Computed values

[hybrid DFT (HSE06)] copper aluminum diselenide (P4_2/m, no. 84): calculated least direct gap = 3.92 eV, calculated band gap with spin-orbit coupling = 3.38 eV [measured: CuAlSe2 (I-42d): band gap 2.6 eV; CuAlSe2 (chalcopyrite, I-42d): band gap 2.67 eV (298 K)]
[hybrid DFT (HSE06)] BaYbCdSb2 (Cmc2_1, no. 36): calculated least direct gap = 0.70 eV, calculated band gap with spin-orbit coupling = 0.20 eV, calculated least direct gap with spin-orbit coupling = 0.53 eV